When GaRu2La2 in C2/c, No. 15 is calculated with r2SCAN meta-GGA, the DOS at E_F is 0.41 per eV per atom.

When Ga4V2Nb in I4/mmm, No. 139 is calculated with r2SCAN meta-GGA, the DOS at E_F is 0.43 per eV per atom.

We ran r2SCAN meta-GGA on Co2LaP2 in P4/nmm, No. 129 and found that its DOS at E_F is 0.49 per eV per atom.

When GaIn5Mg8 in I-4, No. 82 is calculated with r2SCAN meta-GGA, the DOS at E_F is 0.43 per eV per atom.

When Bi4Au2Ba3 in C2/m, No. 12 is calculated with r2SCAN+rVV10, the DOS at E_F is 0.35 per eV per atom.

When In5IrNa in P4/mmm, No. 123 is calculated with r2SCAN meta-GGA, the DOS at E_F is 0.35 per eV per atom.

When zinc blende chromium mononitride is calculated with r2SCAN meta-GGA, the DOS at E_F is 0.31 per eV per atom.

When VTi4Se8 in C2/m, No. 12 is calculated with r2SCAN meta-GGA, the DOS at E_F is 0.44 per eV per atom.

We ran r2SCAN meta-GGA on LaNiZn2 in Cmcm and found that its DOS at E_F is 0.42 per eV per atom.

When CuCo2Ge in I4/mmm, No. 139 is calculated with r2SCAN meta-GGA, the DOS at E_F is 0.67 per eV per atom.

We ran r2SCAN+rVV10 on La3SiBr3 in I4_132, No. 214 and found that its DOS at E_F is 0.39 per eV per atom.

When TiFeTl2O6 in R3, No. 146 is calculated with r2SCAN+U, the DOS at E_F is 0.14 per eV per atom.

We ran r2SCAN meta-GGA on In3Sn in Immm and found that its DOS at E_F is 0.46 per eV per atom.

When ZrPdAl in Pnma is calculated with r2SCAN meta-GGA, the DOS at E_F is 0.65 per eV per atom.

When ZrAg2CsCl8 in P-1, No. 2 is calculated with r2SCAN+rVV10, the DOS at E_F is 0.26 per eV per atom.

We ran r2SCAN meta-GGA on Sc8As4Se3 in C2/m, No. 12 and found that its DOS at E_F is 0.48 per eV per atom.

We ran r2SCAN meta-GGA on AuAg14Pt in Amm2, No. 38 and found that its DOS at E_F is 0.30 per eV per atom.

We ran r2SCAN meta-GGA on Zr4HfC5 in I4/mmm, No. 139 and found that its DOS at E_F is 0.12 per eV per atom.

When Zn4HfSc3 in P4/mmm, No. 123 is calculated with r2SCAN meta-GGA, the DOS at E_F is 0.79 per eV per atom.

We ran r2SCAN meta-GGA on Ga2Sr5Sb in I4/mcm, No. 140 and found that its DOS at E_F is 0.39 per eV per atom.

We ran r2SCAN meta-GGA on Ga2RhTi5 in I4/mmm, No. 139 and found that its DOS at E_F is 0.63 per eV per atom.

We ran r2SCAN meta-GGA on Pd6Te in R-3m and found that its DOS at E_F is 0.67 per eV per atom.

We ran r2SCAN meta-GGA on Bi2PtPd2 in R-3m, No. 166 and found that its DOS at E_F is 0.42 per eV per atom.

When AuSb3S in P2_1/m, No. 11 is calculated with r2SCAN+rVV10, the DOS at E_F is 0.16 per eV per atom.